{"compound": "Y₃Pd₃InAl₂", "space_group": "Amm2, No. 38", "method": "DFT-r2SCAN", "energy above hull [meV/atom]": 12, "cohesive energy [eV/atom]": 4.70, "states at Fermi level [per eV per atom]": 0.66, "unenhanced Sommerfeld coefficient [mJ/(mol K²)]": 14.04, "density [g/cm³]": 6.78}
{"compound": "Sc2V4Al3C3", "space_group": "C2/c", "method": "DFT-r2SCAN", "energy above hull [meV/atom]": 0.0, "cohesive energy [eV/atom]": 5.69, "states at Fermi level [per eV per atom]": 0.61, "unenhanced Sommerfeld coefficient [mJ/(mol K²)]": 17.3, "density [g/cm³]": 4.28}
{"compound": "Y₃CrAl₃Sn₂", "space_group": "P6̄2m, No. 189", "method": "DFT-r2SCAN", "energy above hull [meV/atom]": 55, "cohesive energy [eV/atom]": 4.25, "states at Fermi level [per eV per atom]": 0.24, "unenhanced Sommerfeld coefficient [mJ/(mol K²)]": 5.04, "density [g/cm³]": 5.28, "formation energy with spin-orbit coupling [eV/atom]": -0.571}
{"compound": "Ti₅Te₄", "space_group": "I4/m, No. 87", "method": "DFT-r2SCAN", "energy above hull [meV/atom]": 0.0, "cohesive energy [eV/atom]": 4.40, "states at Fermi level [per eV per atom]": 0.52, "unenhanced Sommerfeld coefficient [mJ/(mol K²)]": 10.98, "density [g/cm³]": 5.97, "formation energy with spin-orbit coupling [eV/atom]": -0.780}
{"compound": "La4TeS3", "space_group": "P63/mmc", "method": "r2SCAN+rVV10", "energy above hull [meV/atom]": 12, "cohesive energy [eV/atom]": 5.88, "states at Fermi level [per eV per atom]": 0.35, "unenhanced Sommerfeld coefficient [mJ/(mol K²)]": 6.64, "density [g/cm³]": 5.93, "formation energy with spin-orbit coupling [eV/atom]": -2.296}
{"compound": "NbMo7", "space_group": "P4/mmm", "method": "DFT-r2SCAN", "energy above hull [meV/atom]": 0.0, "cohesive energy [eV/atom]": 5.78, "states at Fermi level [per eV per atom]": 0.44, "unenhanced Sommerfeld coefficient [mJ/(mol K²)]": 8.24, "density [g/cm³]": 9.98}
{"compound": "Mg6In5Sn", "space_group": "Immm", "method": "DFT-r2SCAN", "energy above hull [meV/atom]": 31, "cohesive energy [eV/atom]": 2.26, "states at Fermi level [per eV per atom]": 0.37, "unenhanced Sommerfeld coefficient [mJ/(mol K²)]": 10.3, "density [g/cm³]": 5.09, "formation energy with spin-orbit coupling [eV/atom]": -0.131}
{"compound": "Ti₃Pd₇", "space_group": "C2/m, No. 12", "method": "DFT-r2SCAN", "energy above hull [meV/atom]": 27, "cohesive energy [eV/atom]": 4.90, "states at Fermi level [per eV per atom]": 0.56, "unenhanced Sommerfeld coefficient [mJ/(mol K²)]": 13.3, "density [g/cm³]": 9.89}